We ran LDA on NiAs-type CrAs and found that its unit cell volume is 60.01 Å³ and its number of atoms in the cell is 4.
When NbC (P63/mmc) is calculated with AM05, the conventional cell volume is 44.41 Å³ and the number of atoms in the cell is 4.
We ran GFN1-xTB (tight binding) on W (Cccm) and found that its volume of the conventional unit cell is 208.4 Å³, its number of atoms in the cell is 12 and its volume per atom is 17.36 Å³.
When monoclinic Sn₂Ge₃Se₂TeS₂ (Cm, no. 8) is calculated with LDA, the volume of the unit cell is 467.4 Å³ and the number of atoms in the cell is 20.
When monoclinic Y-Ni compound Y₅Ni₂ (C2/c, no. 15) is calculated with r²SCAN, the cell volume V (28 atoms) is 718.5 Å³.
When fluorite-type LaH2 (Fm-3m) is calculated with optB88-vdW, the unit-cell volume (12 atoms) is 180.4 Å³.
We ran r²SCAN on cubic calcium rhodium arsenide Ca₄Rh₇As₆ (Im3̄m, no. 229) and found that its unit cell volume is 580.7 Å³ and its number of formula units Z is 2.
When orthorhombic cesium vanadium oxide CsVO₃ (Pbcm, no. 57) is calculated with r²SCAN, the volume of the conventional unit cell is 388.2 Å³ and the number of formula units Z is 4.